At the r2SCAN+U level, orthorhombic MnSn$_2$NbO$_8$ [Cmmm, #65] shows a percentage change in lattice constant a for a volume change of 1% of 0.39, a percent change in lattice parameter b per 1% change in volume of 0.36 and a linear strain along c (%) per 1% increase in volume of 0.25.
According to r2SCAN+rVV10, tetragonal CdZnTe$_2$ [I$\bar{4}$2d, #122] has a percentage change in lattice constant a for a volume change of 1% of 0.32 and a linear strain along c (%) per 1% increase in volume of 0.35.
According to r2SCAN+U, monoclinic Ti$_3$O$_5$ [C2/m, #12] has a percentage change in lattice constant a for a volume change of 1% of 0.46, a percent change in lattice parameter b per 1% change in volume of 0.16 and a linear strain along c (%) per 1% increase in volume of 0.38.
At the DFT (r2SCAN) level, kesterite Ag2ZnGeS4 shows a percentage change in lattice constant a for a volume change of 1% of 0.28 and a linear strain along c (%) per 1% increase in volume of 0.45.
According to DFT (r2SCAN), TiAl3 [I4/mmm] has a percentage change in lattice constant a for a volume change of 1% of 0.33 and a linear strain along c (%) per 1% increase in volume of 0.35.
At the r2SCAN+rVV10 level, monoclinic Te [C2/m, #12] shows a percentage change in lattice constant a for a volume change of 1% of 0.57, a percent change in lattice parameter b per 1% change in volume of 0.41 and a linear strain along c (%) per 1% increase in volume of 0.01.
According to DFT (r2SCAN), hexagonal ScRu$_6$P$_4$ [P$\bar{6}$m2, #187] has a percentage change in lattice constant a for a volume change of 1% of 0.31 and a linear strain along c (%) per 1% increase in volume of 0.38.
At the r2SCAN+rVV10 level, tetragonal Cd$_2$TeS [I$\bar{4}$2d, #122] shows a percentage change in lattice constant a for a volume change of 1% of 0.34 and a linear strain along c (%) per 1% increase in volume of 0.32.